Calculated properties

According to PBEsol, cubic Mn<sub>3</sub>Si in Pm-3n (remark: other calculations of this phase find no net moment) has a net magnetic moment of 1.60 μB per formula unit.
At the r2SCAN level, tetragonal Mn<sub>2</sub>CsP<sub>2</sub> in I4/mmm shows a magnetic moment of 0.00 μB per formula unit.
At the SCAN level, SmKO2 in P63/mmc (remark: other calculations of this phase find no net moment) shows a total spin moment per formula unit of 4.96 μB.
At the HSE06 level, orthorhombic ZrMnLiS<sub>4</sub> in Imma (remark: another spin order may be lower) shows a net magnetic moment of 4.00 μB per formula unit.